Simulation summary

[PBEsol] NbRuIrCu (Pmmm): unit-cell volume (Z = 1) = 55.83 Å³
[PBE] rock-salt MgSe (Fm-3m): unit-cell volume (8 atoms) = 167.1 Å³
[PET-OMat-S (machine-learned potential)] Ca2BiI (P4/mmm): unit-cell volume (4 atoms) = 139.4 Å³
[PBEsol] NbSe2 (I4_1/a): unit-cell volume = 2201 Å³, number of formula units Z = 32, volume per atom = 22.93 Å³
[HSE06] HfTiO4 (P21212): unit-cell volume (12 atoms) = 134.2 Å³
[PBEsol] HfCs2O3 (P2_1/c): unit-cell volume (72 atoms) = 1803 Å³, volume per atom = 25.04 Å³
[r2SCAN+rVV10] TcCsBr3 (Pm-3m): unit-cell volume (5 atoms) = 163.6 Å³, volume per atom = 32.72 Å³
[r2SCAN] Zn4Au3Ag (R-3m): unit-cell volume (hexagonal axes, Z = 3) = 374.4 Å³
[r2SCAN+rVV10] Bi3O2S3 (I4/mmm): unit-cell volume = 657.9 Å³, number of atoms in the cell = 32
[r2SCAN+rVV10] TaHgS2 (P6_3/mmc): unit-cell volume (Z = 2) = 171.6 Å³
[r2SCAN+rVV10] Bi2TeBr (R-3m): unit-cell volume (hexagonal axes, Z = 6) = 859.0 Å³
[MACE-MPA-0+D3(BJ) (machine-learned potential)] Zn5Mg3O8 (P3m1): unit-cell volume = 192.5 Å³, number of formula units Z = 1, volume per atom = 12.03 Å³
[r2SCAN] Sn3AuCuAg2Pd5 (Cm): unit-cell volume (24 atoms) = 404.4 Å³, volume per atom = 16.85 Å³
[r2SCAN+rVV10] BiBr (C2/m): unit-cell volume = 553.3 Å³, number of formula units Z = 8
[PBE] Fe3N (P6322): unit-cell volume = 80.64 Å³, number of formula units Z = 2, volume per atom = 10.08 Å³
[PBEsol] OsYGe3 (I4mm): unit-cell volume = 188.6 Å³, number of formula units Z = 2